- ZrSn3S3Se5 (P3m1): LDA me* 0.41 m0
- Hg4CdS5 (I-4m2): MN15-L me* 0.04 m0
- Ba3Sb2O6 (P-1): r2SCAN me* 2.70 m0
- HfZr3O8 (I-42m): r2SCAN me* 0.93 m0
- Na3H2F (P-3m1): WC me* 0.52 m0
- LuAlCl6 (C2): r2SCAN+D3(BJ) (remark: doubtful) me* 1.17 m0
- GeTl2Se2O8 (R-3m): r2SCAN me* 0.61 m0
- Rb4Na2BiSb (P-6m2): r2SCAN+rVV10 me* 0.14 m0
- strontium scandate (Cmcm): r2SCAN me* 0.80 m0
- MgBeZn4S6 (P3m1): LAK me* 0.26 m0
- Ag3GeF7 (R3m), +1.5% uniaxial strain along [11-20]: r2SCAN me* 0.47 m0
- Sc6MoO12 (R-3): MS-B86bl (remark: doubtful) me* 4.35 m0